When BaLaZn2Ge2 (space group P-3m1) is calculated with r²SCAN, the shear modulus is 42.9 GPa, the Young's modulus is 104 GPa, the Poisson ratio is 0.21, the density is 6.04 g/cm³, the hydrostatic bulk modulus is 58.5 GPa and the universal anisotropy index is 0.17.
When Ag5PS4Cl2 (space group Amm2) is calculated with r²SCAN, the shear modulus is 9.3 GPa, the Young's modulus is 26.2 GPa, the Poisson ratio is 0.41, the density is 4.94 g/cm³, the hydrostatic bulk modulus is 48.3 GPa and the universal anisotropy index is 2.1.
We ran r²SCAN on Ca3Si5 (space group P-62m) and found that its shear modulus is 41.8 GPa, its Young's modulus is 99.5 GPa, its Poisson ratio is 0.19, its density is 2.42 g/cm³, its hydrostatic bulk modulus is 53.4 GPa and its universal anisotropy index is 0.06.
We ran r²SCAN on La5Co2Ga (space group I4/mcm) and found that its shear modulus is 10.7 GPa, its Young's modulus is 29.7 GPa, its Poisson ratio is 0.38, its density is 6.84 g/cm³, its hydrostatic bulk modulus is 41.6 GPa and its universal anisotropy index is 0.19.
We ran r²SCAN+U on Mo2(PO4)(P2O7) (space group C2) and found that its shear modulus is 38.9 GPa, its Young's modulus is 100 GPa, its Poisson ratio is 0.29, its density is 3.54 g/cm³, its hydrostatic bulk modulus is 76.5 GPa and its universal anisotropy index is 1.4.
We ran r²SCAN+rVV10 on SbS2 (space group C2/m) and found that its shear modulus is 16.5 GPa, its Young's modulus is 42.3 GPa, its Poisson ratio is 0.28, its density is 4.30 g/cm³, its hydrostatic bulk modulus is 25.1 GPa and its universal anisotropy index is 3.1.
We ran r²SCAN on La2Ga3Al (space group Fmmm) and found that its shear modulus is 55.9 GPa, its Young's modulus is 133 GPa, its Poisson ratio is 0.19, its density is 5.85 g/cm³, its hydrostatic bulk modulus is 69.7 GPa and its universal anisotropy index is 0.13.
When TiNb7 (space group I4/mmm) is calculated with r²SCAN, the shear modulus is 19 GPa and the Young's modulus is 56 GPa.